Computed values

C3Ge2Si (P3m1) | PBEsol | lowest zone-centre optic mode frequency (negative when imaginary) 140.0 cm^-1 | mean phonon thermal conductivity κph at a temperature of 300 K 186.0 W/(m·K) | κL (⊥ c, 300 K) 204.5 W/(m·K) | lattice thermal conductivity κL along c at 300 K 149.0 W/(m·K) | orientation-averaged phonon thermal conductivity at 300 K for isotopically pure material 326.9 W/(m·K)
Ta5Mn4Co (P4/mmm), at 16 GPa | r2SCAN | magnetization M 0.2 μ_B/atom
CsLiPuS3 (P21/m) | r²SCAN+rVV10 | Cs-site Vzz -6.17 ×10²¹ V/m² | EFG asymmetry parameter η at the Cs site 0.75 | unsigned quadrupole coupling constant (QCC) of Cs 0.511 MHz | max. NQR freq. (Cs) 0.103 MHz | Li-site Vzz 0.048 ×10²¹ V/m² | EFG asymmetry parameter η at the Li site 0.59
FeIn2O8Pu (Cmmm), T/K = 300 | r²SCAN+U | Λ_median of heat-carrying phonons 33 nm | median group velocity of heat-carrying phonons 2.9 km s⁻¹ | median relaxation time τ of the heat carriers 10 ps
K2LiSb (Cmcm) | optPBE-vdW | directional harmonic mean hole mass ⟨1/mh*⟩⁻¹ 1.607 m_e | VRH shear modulus G 8.77 GPa | aggregate Young's modulus Y (VRH) 22.11 GPa | Poisson's ratio (Voigt–Reuss–Hill average) 0.260 | longitudinal sound velocity vl (polycrystalline) 3.359 km s⁻¹
Sr2NiPdN (P4/mmm) | r2SCAN | average atomic basin volume of strontium from Bader analysis 18.4 Å3 | average atomic basin volume of nickel from Bader analysis 18.2 Å3 | average atomic basin volume of palladium from Bader analysis 32.3 Å3 | average atomic basin volume of nitrogen from Bader analysis 14.0 Å3
AsPRu3 (P3m1), m/n superlattice, m = 3, n = 3 | LDA | formation energy from the elements -0.3 eV/atom
La2O5Sn (Pbam), 119Sn Mössbauer parameters | r2SCAN | Sn isomer shift relative to CaSnO3 or SnO2 0.31 mm/s | Mössbauer quadrupole splitting of tin -0.95 mm/s | Sn-site Vzz 11.4 ×10²¹ V/m² | EFG asymmetry parameter η at the Sn site 0.28
amorphous C78H22 (1.854 g/cm3) | r²SCAN+rVV10 (remark: a learned potential made the glass; this method failed its lab check; its conductivities tend to be low) | 100 K thermal conductivity by the Allen-Feldman (AF) method 0.354 W/(m·K) | 150 K thermal conductivity by the Allen-Feldman (AF) method 0.589 W/(m·K) | 200 K thermal conductivity by the Allen-Feldman (AF) method 0.811 W/(m·K) | 250 K thermal conductivity by the Allen-Feldman (AF) method 1.01 W/(m·K) | 400 K thermal conductivity by the Allen-Feldman (AF) method 1.43 W/(m·K) | 500 K thermal conductivity by the Allen-Feldman (AF) method 1.60 W/(m·K)
orthorhombic barium disilicide, conduction-band electrons | r²SCAN + spin-orbit coupling (remark: The undoped crystal's own electrons and holes change the coefficient by 10 μV/K or more up to 10¹⁸ per cm³ at 900 K, and the second set's often at heavier doping and lower temperature too. Those values hang on the gap, and on giving electrons and holes the same relaxation time. r2SCAN usually makes a gap too narrow. HSE06 gives these bands a gap of 1.28 eV) | S at carrier concentration 1e+18 cm⁻³ and T = 300 K -529 μV K⁻¹ | S at carrier concentration 1e+19 cm⁻³ and T = 300 K -336 μV K⁻¹ | S at carrier concentration 1e+20 cm⁻³ and T = 300 K -177 μV K⁻¹ | S at carrier concentration 1e+21 cm⁻³ and T = 300 K -84 μV K⁻¹
LiRu8N (P3m1) | r2SCAN | reflectivity at 58.4 nm (TDDFT) 27.0 % | reflectivity at 30.4 nm (TDDFT) 0.94 % | attenuation length at a wavelength of 58.4 nm from time-dependent DFT 4.2 nm | attenuation length at a wavelength of 30.4 nm from time-dependent DFT 19.8 nm
FePd5Cu4 (P4/mmm) | r2SCAN | bare plasma frequency ωpl 4.89 eV | rms Fermi velocity ⟨v_F²⟩^(1/2) 5.93 ×10⁵ m/s | ρ0λ product 14.4 ×10⁻¹⁶ Ω m² | lowest plasma frequency ωp 4.79 eV | maximum plasma frequency 4.94 eV | ρ0λ along the best axis 13.7 ×10⁻¹⁶ Ω m²
Be2Ru (P63/mmc) | r2SCAN | formation energy from the elements -0.3 eV/atom
C8H5F (P21) | r²SCAN+rVV10 | average atomic basin volume of carbon from Bader analysis 11.8 Å3 | average atomic basin volume of hydrogen from Bader analysis 6.4 Å3 | average atomic basin volume of fluorine from Bader analysis 16.4 Å3
C12H26Cl2N2O4Pd (P-1) | r²SCAN+rVV10 | C11 33.6 GPa | C12 11.8 GPa | C13 12.5 GPa | C22 22.2 GPa | C23 10.1 GPa | C33 27.0 GPa
HfWO4 (I41/amd), temperature: 300, grain: 20, mass of: Hf, mass: 91.2 | Boltzmann equation in r²SCAN+U, with Hf's mass set to 91.2 (remark: without scattering by spins) | average lattice thermal conductivity at 300 K (BTE, r2SCAN+U) with the atomic mass of one element changed 15.12 W/(m·K) | maximum directional κ_lat at T = 300 K from the phonon BTE with r²SCAN+U force constants and an artificial mass for one element 15.30 W/(m·K) | lowest directional κL at 300 K (r2SCAN+U, phonon BTE, one element's mass altered) 15.02 W/(m·K) | lattice thermal conductivity anisotropy ratio κ_max/κ_min at 300 K (BTE, r2SCAN+U, one element's mass changed) 1.02 | isotopically pure κ_lat at 300 K (orientational average, phonon BTE, r²SCAN+U, mass substitution on one element) 15.15 W/(m·K) | lattice thermal conductivity along the a axis at 300 K from the Boltzmann transport equation using r²SCAN+U, with the mass of one element altered 15.02 W/(m·K)